First-principles data

formula	space group	theory	energy of formation [eV per atom]
MoAu$_{2}$Pd$_{2}$Te$_{5}$	P$\bar{1}$	r²SCAN+rVV10	-0.23
Ga$_{3}$Y$_{5}$	P4/ncc	r2SCAN meta-GGA	-0.60
AmY$_{3}$S$_{6}$	P2$_{1}$/m	r2SCAN meta-GGA	-2.29
AlIn$_{3}$O$_{6}$	R$\bar{3}$	TM	-2.08
ZnCr$_{2}$Sc	P4mm	r2SCAN meta-GGA	-0.11
BaRhP$_{2}$O$_{8}$	C2/m	r2SCAN meta-GGA	-2.27
GaScZnO$_{4}$	Imma	HSE06 hybrid DFT	-2.45
C$_{4}$H$_{8}$F$_{4}$O$_{2}$Te	C2/c	r²SCAN+rVV10	-0.86